BaCsSb in #194 / r2SCAN+rVV10 / avg. Bader vol. (Cs) 36.1 Å3 / avg. Bader vol. (Ba) 31.2 Å3 / avg. Bader vol. (Sb) 56.6 Å3
O₂₄P₆SrTi₄ in #148 / r²SCAN / avg. Bader vol. (Sr) 17.9 Å3 / avg. Bader vol. (Ti) 6.8 Å3 / avg. Bader vol. (P) 2.7 Å3 / avg. Bader vol. (O) 15.6 Å3
Ba2IrNSe in P4/mmm / r2SCAN+rVV10 / avg. Bader vol. (Ba) 25.3 Å3 / avg. Bader vol. (Ir) 26.4 Å3 / avg. Bader vol. (N) 12.4 Å3 / avg. Bader vol. (Se) 35.0 Å3
Ti8C3O3N in R-3m / r²SCAN / avg. Bader vol. (Ti) 9.4 Å3 / avg. Bader vol. (C) 12.6 Å3 / avg. Bader vol. (O) 11.1 Å3 / avg. Bader vol. (N) 11.0 Å3
rhombohedral perovskite cesium germanium bromide / r2SCAN+rVV10 / avg. Bader vol. (Cs) 40.7 Å3 / avg. Bader vol. (Ge) 17.7 Å3 / avg. Bader vol. (Br) 38.5 Å3
Ti4ZnSnC2 in P-6m2 / r²SCAN / avg. Bader vol. (Ti) 10.0 Å3 / avg. Bader vol. (Zn) 22.2 Å3 / avg. Bader vol. (Sn) 25.3 Å3 / avg. Bader vol. (C) 13.5 Å3
AgMg₅ in #8 / r²SCAN / avg. Bader vol. (Mg) 12.2 Å3 / avg. Bader vol. (Ag) 47.9 Å3
FeY₆ in #62 / r²SCAN / avg. Bader vol. (Y) 28.7 Å3 / avg. Bader vol. (Fe) 39.1 Å3
Ge₆V₆Y in #71 / r²SCAN / avg. Bader vol. (Y) 14.2 Å3 / avg. Bader vol. (V) 11.5 Å3 / avg. Bader vol. (Ge) 19.3 Å3
C₂NbY₂ in #15 / r²SCAN / avg. Bader vol. (Y) 16.7 Å3 / avg. Bader vol. (Nb) 20.3 Å3 / avg. Bader vol. (C) 16.8 Å3
CrIr₆Mn in #187 / r²SCAN / avg. Bader vol. (Cr) 8.8 Å3 / avg. Bader vol. (Mn) 8.8 Å3 / avg. Bader vol. (Ir) 15.4 Å3
Sr6MgRu2O12 in C2/m / r²SCAN / avg. Bader vol. (Sr) 16.5 Å3 / avg. Bader vol. (Mg) 4.3 Å3 / avg. Bader vol. (Ru) 9.4 Å3 / avg. Bader vol. (O) 13.9 Å3